Simulation summary

DFT (r2SCAN) predicts that Tl2ScF5 in C2/c, monoclinic has a shortest Sc–F bond length of 2.00 Å and a shortest Tl–F bond length of 2.66 Å. DFT (r2SCAN) predicts that Y3Au2Mg3 in P-62m, hexagonal has a calculated bandgap of 0.0 eV. DFT (r2SCAN) gives Pt7SnSi2 in I4/mmm a N_5d(EF) of Pt in states/(eV·Pt atom) of 0.26, a N_5s(EF) of Sn in states/(eV·Sn atom) of 0.096, a N_5p(EF) of Sn in states/(eV·Sn atom) of 0.23 and a N_3p(EF) of Si in states/(eV·Si atom) of 0.22. DFT (r2SCAN) gives Mg3Au2In in Pmc2_1, orthorhombic an E_f of -0.5 eV atom⁻¹. r2SCAN+rVV10 predicts that AuIrTe4 in P2/m, monoclinic has a reflectance (λ = 450 nm) of 48 %, a reflectance (λ = 550 nm) of 54 %, a reflectance (λ = 633 nm) of 53 % and a reflectance (λ = 650 nm) of 52 %. DFT (r2SCAN) gives CaNiIr2Al4 in R-3m, rhombohedral a shortest Ni–Al bond length of 2.40 Å, a shortest Ir–Al bond length of 2.50 Å and a shortest Ca–Al bond length of 3.14 Å. HSE06+SOC gives holes in Ag2HfTeO6 in R3 a thermopower at 600 K for a doping level of 1e+18 cm⁻³ of 830 uV/K, a thermopower at 600 K for a doping level of 1e+19 cm⁻³ of 632 uV/K, a thermopower at 600 K for a doping level of 1e+20 cm⁻³ of 434 uV/K and a thermopower at 600 K for a doping level of 1e+21 cm⁻³ of 235 uV/K. DFT (r2SCAN) gives the (211) surface of bcc elemental iron in Im-3m, cubic a γ_surf of 2.6 J m-2. Experimentally, Fe (Im-3m) has a mean surface energy of 1.95 J/m² (in ultra high vacuum or helium).